Simulation summary

Ca5Zn2Al [I4/mcm]
functional: r2SCAN meta-GGA
magnetic moment on the aluminum atom: 0.11 Bohr magnetons